DFT results

r²SCAN shifted to the HSE06 gap predicts that GdY$_3$(PO$_4$)$_4$ (Cm) has an onset of direct absorption at 1 per μm of 8.05 eV, a calculated onset above band gap of 0.23 eV, an onset of direct absorption at 10 per μm of 9.54 eV, a direct absorption at 589 nm of 0.00 per μm and an efficiency of an ideal solar cell 0.5 μm thick by direct absorption of 0.0 %. DFT-r2SCAN gives a ZnTa$_2$O$_6$(100) slab (Imm2) (11.3 Å thick film) a surface ionization energy of 7.11 eV. r²SCAN+rVV10 gives KSnAsS$_5$ (Pbam) a distance to the next valence band of 0.00 eV. AM05 predicts that ordered Sc$_{0.25}$Al$_{0.75}$N (R3m) ((0001) biaxial strain, ε = +1.5%) has a calculated band gap of 2.97 eV. r²SCAN+rVV10 predicts that an ordered Hg$_{0.5}$Cd$_{0.5}$Te(31$\bar{3}$) slab (Cm) (HgCdTe$_2$ termination above HgCdTe$_2$, from the bulk band edges) has a surface electron affinity of 4.86 eV. DFT-HSE06 gives C on N's site next to Ge on Al's site in wurtzite AlN (P63mc) (remark: shallow levels aren't counted) a highest stable charge of 1 e and a lowest stable charge of -2 e. DFT-r2SCAN gives Ca$_2$CoCuN (P4/mmm) a field gradient Vzz (N) of -2.57 ×10²¹ V/m², a field gradient's asymmetry (N) of 0.00, a quadrupole coupling size (N) of 1.27 MHz and a highest NQR line (N) of 0.952 MHz. DFT-r2SCAN gives La$_2$Rh$_2$Sn (C2/c) an electrons per atom (filled shells, Sn 5s) of 1.3, a band centre from the Fermi level (filled shells, Sn 5s) of -7.89 eV, an electrons per atom (filled shells, Sn 5p) of 2.7 and a band centre from the Fermi level (filled shells, Sn 5p) of -2.72 eV.